DFT results

BiRuO4 [Pc]; r2SCAN and PBEsol+U; maximum thickness-shear electromechanical coupling coefficient k² 24.8 %; maximum clamped-film piezoelectric constant e_31,f 2.83 C/m²; maximum harvesting FOM (e_31,f)²/(ε_0ε_r) 17.0 GPa
NiAs-type rhodium monotelluride; r²SCAN; ε_1 at 633 nm -6.8; imaginary dielectric function ε_2(633 nm) 14
Na2CdSn [P63/mmc], 119Sn Mössbauer spectrum; r²SCAN; Sn isomer shift δ (vs. CaSnO3 or SnO2) 1.88 mm/s; quadrupole splitting (QS) at the Sn site 0.30 mm/s; Sn-site V_zz -3.67 ×10²¹ V/m²; Sn quadrupolar asymmetry parameter η_Q 0.00
tungsten trioxide (WO3) [R3, No. 146]; HSE; calculated min. direct gap 4.58 eV; vs experiment: WO3 (P21/c): smallest direct gap = 3.5 eV (direct optical gap, photoelectrochemical)
AuBiO3 [Pnma, No. 62]; r2SCAN+rVV10; average phonon frequency of the Bi atoms 103 cm^-1; average phonon frequency of the Au atoms 152 cm^-1; average phonon frequency of the O atoms 419 cm^-1
Fe8Si2B3 [Pmmn]; r²SCAN; elastic tensor component C11 305 GPa; elastic tensor component C12 139 GPa; elastic tensor component C13 147 GPa; elastic tensor component C22 379 GPa; elastic tensor component C23 130 GPa; elastic tensor component C33 345 GPa
InFeTi2 [P4/mmm, No. 123]; r²SCAN; Ti 3d orbital occupancy per atom 2.9; Ti 3d-band center vs. E_F (occupied states) -1.94 eV; Fe 3d orbital occupancy per atom 6.8; Fe 3d-band center vs. E_F (occupied states) -2.38 eV; In 5s orbital occupancy per atom 1.1; In 5s-band center vs. E_F (occupied states) -6.43 eV
type-II clathrate Na2CsGe17; r²SCAN; reflectance (λ = 450 nm) 48 %; reflectance (λ = 550 nm) 41 %; reflectance (λ = 633 nm) 32 %; reflectance (λ = 650 nm) 30 %